DFT results

We ran a learned potential, quasi-harmonic to first order, at constant pressure, on a structure that the potential relaxed and DFT didn't on Cs4HgBi2 (space group R-3m) and found that its molar heat capacity Cp at 300 K using a machine-learning force field is 177.8 J/(mol K).
When TaSbO4F2 (space group Ima2) is calculated with PET-OMAD, quasi-harmonic to first order, at constant pressure (on a structure that the potential relaxed and DFT didn't), the molar heat capacity Cp at 300 K using a machine-learning force field is 154.4 J/(mol K).
When SmLuCuCoO6 (space group R3) is calculated with a learned potential, quasi-harmonic to first order, at constant pressure, on a structure that the potential relaxed and DFT didn't, the molar heat capacity Cp at 300 K using a machine-learning force field is 202 J/(mol K).
When Ca5Rh6Sb6 (space group Im-3m) is calculated with a learned potential, quasi-harmonic to first order, at constant pressure, on a structure that the potential relaxed and DFT didn't, the molar heat capacity Cp at 300 K using a machine-learning force field is 410 J/(mol K).